Simulation summary

Crystal & Symmetry & System & Method & Result \\
\hline
CaF2 & Pnma & interstitial N & the study of a defect (r2SCAN, against HSE06's band edges) & formation energy of the defect with the Fermi level at mid-gap, under growth conditions that favour it 7.77 eV; ΔE$_f$ of the interstitial (E$_F$ at mid-gap, μ of the pure element) 6.74 eV \\
MgBeSn2As4 & I-4 & interstitial Na & the study of a defect (r2SCAN+rVV10, against HSE06's band edges) & formation energy of the defect with the Fermi level at mid-gap, under growth conditions that favour it 1.37 eV; ΔE$_f$ of the interstitial (E$_F$ at mid-gap, μ of the pure element) 0.31 eV \\
CuAg$_2$AsO$_4$ & P1 & $\mathrm{Fe_{Ag}}$ & the study of a defect (r2SCAN, against HSE06's band edges) & formation energy of the defect with the Fermi level at mid-gap, under growth conditions that favour it 1.56 eV \\
SrTe$_3$O$_8$ & P4$_2$/m & $\mathrm{Sn_{Te}}$ & the study of a defect (r2SCAN, against HSE06's band edges) & formation energy of the defect with the Fermi level at mid-gap, under growth conditions that favour it 1.58 eV \\
Ag3Al5S9 & P21 & P on S's site & the study of a defect (r2SCAN+rVV10, against HSE06's band edges) & formation energy of the defect with the Fermi level at mid-gap, under growth conditions that favour it -0.23 eV \\
B-type Sc$_2$O$_3$ & C2/m & vanadium-on-Sc substitution & the study of a defect (r2SCAN, against HSE06's band edges) & formation energy of the defect with the Fermi level at mid-gap, under growth conditions that favour it 0.36 eV \\